DFT results

Q: What does SCAN+rVV10 give for ScRhPtAu (Pmmm)?
A: The cell volume (4 atoms) is 61.82 Å³.

Task: estimate the GGA-PBEsol result for tetragonal ZrPdAg (I4mm, #107).
Answer: conventional cell volume (Z = 2) 105.0 Å³

Task: estimate the PET-OMat-S (machine-learned potential) result for tetragonal MnFe₅Pd₂ (I4/mmm, #139).
Answer: unit cell volume 208.4 Å³, number of formula units Z 2 and volume per atom 13.02 Å³

Q: What does r²SCAN give for trigonal SrMg₂Bi₂ (P-3m1, #164)?
A: The unit-cell volume is 160.0 Å³ and the number of formula units Z is 1.

Task: estimate the PET-OMAD-S (machine-learned potential) result for tetragonal Sn₃Si (P-4m2, #115).
Answer: unit cell volume (4 atoms) 122.6 Å³

Task: estimate the GGA-PBE result for rhombohedral ZrSi₄C₅ (R3m, #160).
Answer: volume of the unit cell (hexagonal axes, 30 atoms) 349.2 Å³

Q: What does GGA-PBEsol give for NaLi2P (Fm-3m)?
A: The unit-cell volume (Z = 4) is 238.9 Å³.

Task: estimate the GGA-PBE result for tetragonal Sr₂ZrTiO₆ (P4/mmm, #123).
Answer: volume of the unit cell 133.6 Å³ and number of atoms in the cell 10